Simulation summary

compound & symmetry & case & method & median free path (heat carriers) [nm] & median speed (heat carriers) [km/s] & median lifetime (heat carriers) [ps] \\
\hline
rhombohedral La₆O₁₂W & R3̄, #148 & evaluated at temperature T = 300 K & r2SCAN & 31 & 2.6 & 12 \\